Computed values

When Hf2NZn [Cmcm, #63] is calculated with PET-OMat-S (machine-learned potential), the Debye temperature (elastic) is 371.1 K.
When YInIr2O7 [Imma] is calculated with r2SCAN, the Debye temperature (elastic) is 486.2 K.
We ran PET-OMat-S (machine-learned potential) on Ba4Br3I2P [Cm, #8] and found that its Debye temperature (elastic) is 123.2 K.
We ran BEEF-vdW on CdK2P2Rb2 [R-3m, #166] and found that its Debye temperature (elastic) is 166.2 K.
We ran PET-MAD-S 1.6 (machine-learned potential) on ordered Sn0.5Si2Ge1.5C [Imm2, #44] and found that its Debye temperature (elastic) is 474.0 K.
We ran r2SCAN on ordered Mg0.5Cd0.5Se [P-4m2, #115] and found that its Debye temperature (elastic) is 213.4 K.
When Li2ScBS4 [I-4] is calculated with PBEsol, the Debye temperature (elastic) is 326.7 K.
We ran PBEsol on F6TlV [R-3m, #166] and found that its Debye temperature (elastic) is 160.7 K.
When ordered LaSn1.5Si0.5Sb [Fmmm, #69] is calculated with PET-OMat-S (machine-learned potential), the Debye temperature (elastic) is 213.9 K.
When AuMgO2 [Cmmm, #65] is calculated with r2SCAN, the Debye temperature (elastic) is 379.2 K.
We ran PET-MAD-S 1.6 (machine-learned potential) on AuZn5 [F-43m, #216] and found that its Debye temperature (elastic) is 218.2 K.
When AlGa2N2P [Imm2, #44] is calculated with PBEsol, the Debye temperature (elastic) is 575.5 K.